Simulation summary

TiPt2CoGe2 (P-6m2) / DFT-LDA / conventional cell volume 83.04 Å³ / number of atoms in the cell 6 / volume per atom 13.84 Å³
copper antimony diselenide (CuSbSe2) (R3m, no. 160) / GGA-PBE / conventional cell volume (hexagonal axes, 12 atoms) 323.0 Å³
C4 Ge1 Si4 Sn1 (Cm, no. 8) / GGA-PBEsol / conventional cell volume (20 atoms) 260.2 Å³ / volume per atom 13.01 Å³
Hg4Pd5 (I4/mmm) / r²SCAN / conventional cell volume (18 atoms) 317.9 Å³
B5P2AsSb2 (C2) / GGA-PBEsol / conventional cell volume (20 atoms) 283.4 Å³ / volume per atom 14.17 Å³
aluminium antimonide (AlSb) (I-4m2, no. 119) / PET-OMAD-S (machine-learned potential) / conventional cell volume (4 atoms) 90.57 Å³
Li1 Rb1 S1 (P4/nmm, no. 129) / DFT-LDA / conventional cell volume 130.7 Å³ / number of atoms in the cell 6
Hg1 Pb2 S6 Sn3 (C2/m, no. 12) / GGA-PBEsol / conventional cell volume (24 atoms) 582.6 Å³ / volume per atom 24.27 Å³
cubic BaTiO3 (Pm-3m) / CHGNet 0.3.0 (machine-learned potential) / conventional cell volume (5 atoms) 65.75 Å³
Al1 As1 In1 Sb1 (R3m, no. 160) / GGA-PBEsol / conventional cell volume (hexagonal axes) 273.9 Å³ / number of atoms in the cell 12
CuZnPb2O6 (R3) / MACE-MPA-0 (machine-learned potential) / conventional cell volume (hexagonal axes, Z = 3) 376.2 Å³
As3 C1 Mo2 Ru2 (P3m1, no. 156) / r²SCAN / conventional cell volume (8 atoms) 113.6 Å³